Computed values

Formula; Symmetry; System; Functional; Result
RuCo4Ag3; Pmmm; -; PBEsol+DMFT; Sommerfeld coefficient 195.36 mJ/(mol K²)
tetragonal Fe₂NiB₂; P4/mbm; -; r²SCAN; "energy above hull (E_hull) 40 meV/atom; crystal binding energy relative to isolated atoms 5.50 eV per atom; DOS at EF 0.45 per eV per atom; γ_band 5.25 mJ/(mol K²); density 7.41 g cm⁻³"
rhombohedral ordered Mg₀.₈Zn₀.₂Se; R3m; -; r²SCAN, harmonic, at constant volume; Cv (r2SCAN, harmonic, T = 298 K) 46.0 J/(mol K)
YSc4Se5; Immm; -; r²SCAN; "energy above hull (E_hull) 38 meV/atom; crystal binding energy relative to isolated atoms 5.12 eV per atom; DOS at EF 0.59 per eV per atom; γ_band 13.8 mJ/(mol K²); density 5.22 g cm⁻³"
cubic Na₁₀SrSn₁₂; I4̄3m; -; r²SCAN; "CV at 50 K 290 J/(mol K); CV at 100 K 467 J/(mol K); CV at 200 K 543 J/(mol K); CV at 298 K 559 J/(mol K); CV at 600 K 570 J/(mol K); CV at 1000 K 573 J/(mol K)"
tetragonal LaNiRuGa₂; I4̄m2; -; r²SCAN; "energy above hull (E_hull) 2 meV/atom; crystal binding energy relative to isolated atoms 4.66 eV per atom; DOS at EF 0.40 per eV per atom; γ_band 4.70 mJ/(mol K²); density 8.00 g cm⁻³"
tetragonal ordered ZnS₀.₂₅Se₀.₇₅; P4̄m2; -; PET-OMAD-S (machine-learned potential); "lowest zone-centre optic mode frequency (negative when imaginary) 60.03 cm^-1; coefficient of linear expansion at 300 K averaged over the three principal axes 7.255 ×10⁻⁶ K⁻¹; Grüneisen parameter at 300 K 0.786; heat capacity at constant pressure (300 K) 47.04 J/(mol K); entropy at 298.15 K 69.14 J/(mol K)"
BaSrRu2O6; Imm2; +1.5% uniaxial strain along [001], other dimensions held; PBEsol+DMFT; Sommerfeld coefficient 74.05 mJ/(mol K²)